compound  space group  case  method  remark  result
amorphous Ge31S36Te33  -  -  r2SCAN+rVV10  a learned potential made the glass  material density 4.11 g/cm^3
W-Co-Ru-Ir compound WCoRuIr  Pmmm  -  r²SCAN  metallic, and in good metals electrons carry most of the heat  electronic thermal conductivity from the Wiedemann–Franz law at 300 K 75 W m-1 K-1; bulk/shear modulus ratio 1.63; P-wave velocity V_P 5.76 km s⁻¹; transverse speed of sound 3.35 km s⁻¹; mean acoustic wave velocity 3.71 km s⁻¹; Θ_D 465 K; κ_min 1.2 W m-1 K-1
La2PdCuGe2  P-6m2  +1.6% uniaxial strain along [1-100]  r2SCAN+SOC  -  atomic volume 22.8 Å3/atom
C6H10S2  P21/c  +0.75% biaxial strain in the (001) plane  rVV10  doubtful  CBM effective mass 0.82 m_e
Co-Zn-Al compound Co₂ZnAl₃  P4/mmm  -  r²SCAN  -  Co-site V_zz 0.95 ×10²¹ V/m²; η_Q(Co) 0.00; magnitude of the Co quadrupole coupling constant 9.66 MHz; maximum cobalt nuclear quadrupole resonance (NQR) frequency 2.07 MHz; Zn-site V_zz -2.13 ×10²¹ V/m²; η_Q(Zn) 0.00
margarite (CaAl₄Si₂O₁₀(OH)₂)  -  -  r2SCAN shifted to the HSE06 gap  -  photon energy at which the direct absorption coefficient reaches 1 μm⁻¹ 6.80 eV; computed E_onset − E_g 0.20 eV; photon energy at which the direct absorption coefficient reaches 10 μm⁻¹ 8.28 eV; α_dir(589 nm) 0.00 per μm; ideal PCE at 0.5 μm absorber thickness (direct transitions only) 0.0 %
lead magnesium oxide PbMg₆O₈  Fm3̄m  -  r²SCAN  -  atomic volume 10.7 Å3/atom
C14H9Fe2O7PS2  P-1  -  r2SCAN+rVV10  -  Fe 3d PDOS per atom integrated over occupied states 6.9; occupied Fe 3d band center relative to the valence band maximum -1.64 eV; H 1s PDOS per atom integrated over occupied states 0.7; occupied H 1s band center relative to the valence band maximum -5.60 eV; C 2p PDOS per atom integrated over occupied states 2.6; occupied C 2p band center relative to the valence band maximum -4.95 eV
Sr-Rh-Ga compound SrRhGa  P4/nmm  +0.75% (001) biaxial strain  HISS  -  lowest zone-center optical phonon frequency (negative if imaginary) 92.87 cm^-1
copper telluride Cu₂Te₃  Pmma  -  r²SCAN  -  lowest principal value of ρ_e-ph at 300 K from the r2SCAN functional 44.04 μΩ cm
theta-Al₂O₃  -  Ga(Al)–Hᵢ  PBE0  -  pair binding energy for Ga(Al)⁰ + Hᵢ⁺ ⇌ (Ga(Al)-Hᵢ)⁺ (isolated defects minus complex) 0.04 eV; pair binding energy for Ga(Al)⁰ + Hᵢ⁻ ⇌ (Ga(Al)-Hᵢ)⁻ (isolated defects minus complex) 0.07 eV
CsFeBP₂O₈(OH)  P2₁/c  -  r2SCAN+U shifted to the HSE06 gap  -  photon energy at which the direct absorption coefficient reaches 1 μm⁻¹ 4.21 eV; computed E_onset − E_g 0.04 eV; photon energy at which the direct absorption coefficient reaches 10 μm⁻¹ 4.36 eV; α_dir(589 nm) 0.00 per μm; ideal PCE at 0.5 μm absorber thickness (direct transitions only) 0.0 %
sodium lithium strontium bromide NaLiSr₂Br₆  R3  -  r2SCAN+rVV10  -  convex hull distance ΔE_hull 47 meV/atom; atomization energy per atom 3.67 eV/atom; D_calc 3.66 g/cm^3
dysprosium ruthenium silicide Dy₃Ru₄Si₁₂  Cmce  -  r²SCAN  -  Fermi-level density of states 0.21 per eV per atom
K₄CaSnSe₂Te₂  Pm  cell parameters taken from K₄SnPbSe₂Te₂  r²SCAN  -  lowest zone-center optical phonon frequency (negative if imaginary) 27.29 cm^-1; average high-frequency dielectric constant 4.135; long-wavelength refractive index n_∞ averaged over polarisation directions 2.033
Ti-Ni-Ir compound Ti₂NiIr  Fm3̄m  (110) slab, Ti₂NiIr termination above Ti₂NiIr  r²SCAN  -  mean of the two principal surface stresses (tension positive) 3.5 N/m